{"formula": "rutile TaO2", "sg": "P4_2/mnm, #136", "xc": "DFT-r2SCAN", "conventional cell volume (6 atoms) [Å³]": 70.26, "volume per atom [Å³]": 11.71}
{"formula": "Ca2SnGeAs4", "sg": "I-4, #82", "xc": "PET-MAD-S 1.6 (machine-learned potential)", "unit cell volume [Å³]": 441.7, "number of formula units Z": 2}
{"formula": "InAlTe3", "sg": "P2_1/m, #11", "xc": "SOGGA", "cell volume V [Å³]": 333.9, "number of atoms in the cell": 10, "volume per atom [Å³]": 33.39}
{"formula": "beta-MoGe2", "xc": "OFR2", "cell volume [Å³]": 89.64, "number of atoms in the cell": 6}
{"formula": "LaPtI", "sg": "P-3m1", "xc": "rVV10", "cell volume V [Å³]": 199.4, "number of formula units Z": 2, "volume per atom [Å³]": 33.24}
{"formula": "La4PdPtSi6", "sg": "C2, #5", "xc": "DFT-PBEsol", "unit cell volume [Å³]": 507.6, "number of atoms in the cell": 24}
{"formula": "CaO", "xc": "PBE0", "cell volume V [Å³]": 110.4, "number of formula units Z": 4, "volume per atom [Å³]": 13.80}
{"formula": "BaAu2SnSeS3", "sg": "P1, #1", "xc": "DFT-r2SCAN", "unit cell volume [Å³]": 220.7, "number of formula units Z": 1}
{"formula": "MnAs2O6", "sg": "P-31m, #162", "xc": "DFT-r2SCAN", "volume of the unit cell (Z = 1) [Å³]": 93.96, "volume per atom [Å³]": 10.44}
{"formula": "InGa3P4", "sg": "P-4m2", "xc": "DFT-PBEsol", "unit cell volume [Å³]": 170.7, "number of formula units Z": 1, "volume per atom [Å³]": 21.34}
{"formula": "SnGe", "sg": "I-4m2, #119", "xc": "LAK", "cell volume V [Å³]": 98.60, "number of atoms in the cell": 4}
{"formula": "BaSn3", "sg": "P6_3/mmc, #194", "xc": "r2SCAN+rVV10", "unit cell volume [Å³]": 252.2, "number of formula units Z": 2, "volume per atom [Å³]": 31.52}